Calculated properties

## Y4PTeSe2 (space group P2/m, monoclinic)
MACE-MPA-0 (machine-learned potential) results
elastic Debye temperature: 300.1 K

## Zr3GaC (space group Cmcm)
SevenNet-l3i5 (machine-learned potential) results
elastic Debye temperature: 337.5 K

## TiWPtAl3 (space group Amm2, orthorhombic)
HSE results
elastic Debye temperature: 409.0 K

## BaYNaTe3 (space group Cmcm, orthorhombic), at the lattice parameters of BaYAgTe3
GGA-PBEsol results
elastic Debye temperature: 206.5 K

## SrCa2As2 (space group P-3m1, trigonal)
r²SCAN results
elastic Debye temperature: 274.6 K

## Ti2NiPtGe2 (space group P-4m2)
HISS results
elastic Debye temperature: 417.8 K

## Li2BaSrSb2 (space group P-3m1, trigonal)
AM05 results
elastic Debye temperature: 251.3 K

## TiAgAl2 (space group P4mm, tetragonal)
GGA-PBEsol results
elastic Debye temperature: 336.3 K

## Ca3MgF8 (space group Immm)
GGA-PBEsol results
elastic Debye temperature: 406.3 K

## TiRh2Zn (space group P4/mmm, tetragonal)
HSE results
elastic Debye temperature: 434.8 K

## CaSn4Se6 (space group Cmm2, orthorhombic)
GGA-PBEsol results
elastic Debye temperature: 200.9 K

## YScN2 (space group P4/nmm, tetragonal), 2/2 superlattice
r²SCAN results
elastic Debye temperature: 728.3 K

## TiTaNbCo (space group F-43m), on the lattice of TiTaMoCo
r²SCAN results
elastic Debye temperature: 356.5 K

## MgCdTeS (space group Cm)
MACE-MPA-0+D3(BJ) (machine-learned potential) results
elastic Debye temperature: 195.8 K

## LiScTe2 (space group P-3m1, trigonal)
GGA-PBEsol results
elastic Debye temperature: 261.0 K

## ordered Mg0.5Zn0.5S (space group Cm, monoclinic)
GGA-PBEsol results
elastic Debye temperature: 341.4 K